Calculated properties

When C₁₅H₈Cl₄N₂O in No. 2 is calculated with r2SCAN+rVV10 shifted to the HSE06 gap, the onset of direct absorption at 1 per μm is 3.34 eV, the theoretical onset above band gap is 0.04 eV, the onset of direct absorption at 10 per μm is 3.49 eV, the direct absorption at 589 nm is 0.00 per μm and the efficiency of an ideal solar cell 0.5 μm thick by direct absorption is 2.0 %.